At the r²SCAN level, ZrPt [Pnma] shows an ωp of 3.42 eV, a Fermi velocity vF (rms) of 3.65 ×10⁵ m/s, a product of electrical resistivity ρ and carrier mean free path λ of 16.2 ×10⁻¹⁶ Ω m², a smallest intraband plasma frequency of 2.94 eV, a largest intraband plasma frequency of 3.87 eV and a product of resistivity and electron mean free path along the most favourable axis of 13.2 ×10⁻¹⁶ Ω m². According to r²SCAN+U, 2H-AgCoO2 has a K/G of 3.13, a longitudinal speed of sound of 5.95 km s⁻¹, a speed of sound (transverse waves) of 2.81 km s⁻¹, an average elastic wave velocity vm of 3.17 km s⁻¹, a θD of 425 K and a minimal lattice thermal conductivity (k_min) of 1.3 W/(m·K).